Simulation summary

Task: estimate the rVV10 result for a two-dimensional (2D) nanosheet of plutonium triiodide [Cmcm] (N = 2 layers).
Answer: cleaving energy 0.32 J/m2

Q: What does rVV10 give for a sheet of Sn2O3 [C2/m] (1 layer)?
A: The cleaving energy is 0.47 J/m2.

Q: What does r²SCAN+D3(BJ) give for a two-dimensional (2D) nanosheet of W2Mo3S2Se8 [Cm] (1 layer thick)?
A: The cleaving energy is 0.45 J/m2.

Q: What does HSE06+D3 give for a two-dimensional (2D) nanosheet of SrH2S2 [P-3m1] (1 layer thick)?
A: The cleaving energy is 0.20 J/m2.

Task: estimate the r²SCAN+D3(BJ) result for a two-dimensional (2D) nanosheet of PtTa2S6 [C2/m] (N = 2 layers).
Answer: cleaving energy 0.47 J/m2

Q: What does rVV10 give for a two-dimensional (2D) nanosheet of HfPt4S4Se6 [Cm] (1 layer thick)?
A: The cleaving energy is 0.43 J/m2.

Q: What does r²SCAN+D3(BJ)-ATM give for a two-dimensional (2D) nanosheet of Mo2S3Se [Pmc21] (N = 4 layers)?
A: The cleaving energy is 0.35 J/m2.

Q: What does PET-MAD-S 1.6+D3(BJ) (machine-learned potential) give for a two-dimensional (2D) nanosheet of InClBr2 [P1] (N = 2 layers)?
A: The cleaving energy is 0.21 J/m2.